Computed values

orthorhombic NbO2F (Imma, #74) | r2SCAN with independent particles and HSE06's gap, at 589 nm | Δn at 589 nm (for hν < direct E_g) 0.782 | refractive index n at 589 nm (below the direct band gap) 2.25
K2TeI2Cl4 (Pnnm) | r2SCAN+rVV10 with independent particles and HSE06's gap, at 589 nm | Δn at 589 nm (for hν < direct E_g) 0.869 | refractive index n at 589 nm (below the direct band gap) 2.52
orthorhombic GaSn2Br5 (Pbcn, #60) | r2SCAN+rVV10 with independent particles and HSE06's gap, at 589 nm | Δn at 589 nm (for hν < direct E_g) 0.141 | refractive index n at 589 nm (below the direct band gap) 2.63
orthorhombic InAlSiS4 (Fdd2, #43) | r2SCAN with independent particles and HSE06's gap, at 589 nm | Δn at 589 nm (for hν < direct E_g) 0.085 | refractive index n at 589 nm (below the direct band gap) 2.42